First-principles data

r2SCAN + spin-orbit coupling gives orthorhombic PtSnTe in Pca21 (remark: The undoped crystal's own electrons and holes change the coefficient by 10 μV/K or more up to 10¹⁹ per cm³ at 300 K, up to 10²⁰ at 600 K and up to 10²⁰ at 900 K, and the second set's often at heavier doping and lower temperature too. Those values hang on the gap, and on giving electrons and holes the same relaxation time. r2SCAN usually makes a gap too narrow. HSE06 gives these bands a gap of 0.17 eV) a c-axis electrical conductivity per relaxation time σ/τ of the undoped material at 300 K of 0.58 ×10¹⁸ per Ω m s, a c-axis electrical conductivity per relaxation time σ/τ of the undoped material at 600 K of 3.1 ×10¹⁸ per Ω m s and a c-axis electrical conductivity per relaxation time σ/τ of the undoped material at 900 K of 7.7 ×10¹⁸ per Ω m s. r2SCAN gives Mg3CuGa3Ge2 in P-62m a C11 of 125 GPa, a C12 of 50.3 GPa, a C13 of 39.4 GPa, a C33 of 140 GPa and a C44 of 25.1 GPa. r2SCAN+rVV10 gives triclinic K3AlP2 in P-1 a C45 of 0.1 GPa, a C46 of -1.3 GPa and a C56 of 2.7 GPa. r2SCAN+rVV10 predicts that monoclinic C4H4BrKN2O3 in P21/c has a 3p orbital population per K atom (occupied states) of 6.0, an occupied K 3p band center relative to the valence band maximum of -11.48 eV, a 2p orbital population per C atom (occupied states) of 2.2, an occupied C 2p band center relative to the valence band maximum of -6.32 eV, a 2p orbital population per O atom (occupied states) of 4.7 and an occupied O 2p band center relative to the valence band maximum of -3.42 eV. r2SCAN+rVV10 predicts that tetragonal Ca2LaBiN in P4/mmm has a real part of the relative permittivity at 633 nm of 5.5 and an imaginary part of the dielectric function at 633 nm of 2.4. r2SCAN+rVV10 predicts that a film of cubic Ba3SnO(110) on rhombohedral ZnSnF6(01-12) has a smallest cross-interface atomic separation of 2.35 Å and an interface dipole potential step ΔV of -3.97 eV. r2SCAN predicts that monoclinic Cs2K2PuO6 in C2/m has an EFG tensor eigenvalue V_zz for Cs of -11.6 ×10²¹ V/m², a η_Q(Cs) of 0.72, an unsigned quadrupole coupling constant (QCC) of Cs of 0.960 MHz, a highest ν_NQR(Cs) of 0.194 MHz, an EFG tensor eigenvalue V_zz for K of 3.31 ×10²¹ V/m² and a η_Q(K) of 0.22. r2SCAN+U predicts that BaCo(SeO3)2 in Pnma has a mean on-site force constant Φ_ii of Ba of 75 N/m, a mean on-site force constant Φ_ii of Co of 166 N/m, a mean on-site force constant Φ_ii of Se of 565 N/m and a mean on-site force constant Φ_ii of O of 218 N/m. r2SCAN+rVV10 shifted to the HSE06 gap predicts that C26H24Br2CoN4O8 in P-1 has a threshold energy for direct absorption of 1 per micrometer of 3.45 eV, a calculated offset of the absorption onset above the band gap of 0.02 eV, a threshold energy for direct absorption of 10 per micrometer of 5.66 eV, a direct absorption coefficient at 589 nm of 0.00 per μm and a theoretical maximum power conversion efficiency of a 0.5 μm thick solar cell from direct absorption of 1.3 %. PBEsol gives orthorhombic Co2Pd2Cu3 in Imm2 (under uniaxial strain of +2% in the [100] direction) a unit-cell edge length a of 2.667 Å, a length of lattice vector b of 3.535 Å, a lattice parameter c of 18.14 Å, a theoretical density of 10.12 g/cc, an avg. NN distance r_NN of 2.528 Å and a shortest bond length from Pd to its first coordination sphere of 2.551 Å. r2SCAN+rVV10 predicts that trigonal LiBaLaCl6 in P-31c has an average partial charge on lithium by Bader partitioning of 0.92 e, an average partial charge on barium by Bader partitioning of 1.65 e, an average partial charge on lanthanum by Bader partitioning of 2.13 e and an average partial charge on chlorine by Bader partitioning of -0.78 e. r2SCAN predicts that orthorhombic BaRh3Ge2 in Imma has a L* (CIELAB colour) of 77, a CIE a* of -1, a CIELAB b* of 4 and a chroma C* of 4.